Simulation summary

CrCs<sub>2</sub>As<sub>2</sub> [Ibam] | r2SCAN+SOC | orbital moments (spins along c, Cr) -0.033 μB
CaGeF<sub>6</sub> [R-3], at 300 K | r²SCAN | cubic forces at classical thermal displacements percent of harmonic 17 | four phonon percent of heat carrying phonons scattering 31 | tunnelling percent of conductivity 20
a-P<sub>2</sub>Zn<sub>2</sub>O<sub>7</sub>/4H-SiC | r2SCAN with hybrid band edges (remark: a learned potential made the glass; this method failed a lab check: barrier for electrons) | electron barrier 1.864 eV
SnNpLi<sub>2</sub>Br<sub>8</sub> [P-1] | r2SCAN+rVV10 shifted to the HSE06 gap | calculated onset above band gap 0.13 eV | onset of direct absorption at 10 per μm 4.16 eV | direct absorption at 589 nm 3.4 per μm | efficiency of an ideal solar cell 0.5 μm thick by direct absorption 18.2 %
Zr3TiSe2Te6 [P2/m], +1% biaxial strain in the (001) plane | r2SCAN+D3(BJ) | density of states within about 0.4 eV of the Fermi level 0.298 states/eV per atom | energy relative to the unstrained cell 1.183 meV/atom | mean in-plane stress, positive in tension 0.672 GPa
Sn<sub>8</sub>RhCa<sub>2</sub> [P4/mmm] | r²SCAN | colour CIELAB (L*) 88 | colour CIELAB (a*) -1 | colour CIELAB (b*) 5 | colour CIELAB (C*) 5
Sr2ZnWO6 [P21/c] | r²SCAN | bulk modulus 151 GPa
CuPdCeGe<sub>2</sub> [I-4m2] | r²SCAN | quadrupole coupling size (Cu) 0.228 MHz | highest NQR line (Cu) 0.114 MHz | field gradient Vzz (Ge) 6.40 ×10²¹ V/m² | field gradient's asymmetry (Ge) 0.21 | quadrupole coupling size (Ge) 30.3 MHz | highest NQR line (Ge) 5.04 MHz
Cr<sub>4</sub>MgS<sub>8</sub> [R3m] | r²SCAN | mean Bader basin volume (Mg) 5.4 Å³ | mean Bader basin volume (Cr) 9.4 Å³ | mean Bader basin volume (S) 24.4 Å³
AlAgTeSe [Cc], at 300 K | r2SCAN+rVV10 | median free path (heat carriers) 21 nm | median speed (heat carriers) 1.5 km/s | median lifetime (heat carriers) 12 ps
CuRuGd [Imma] | r²SCAN | electrons per atom (filled shells, Cu 3d) 9.7 | band centre from the Fermi level (filled shells, Cu 3d) -3.30 eV
NpTlS<sub>2</sub>Cl [P2<sub>1</sub>/m] | r2SCAN+rVV10 shifted to the HSE06 gap | refractive index at 589 nm (at 5° from c) 2.46 | refractive index at 589 nm (nearly perpendicular to the bc plane) 2.57 | refractive index at 589 nm (along b) 2.79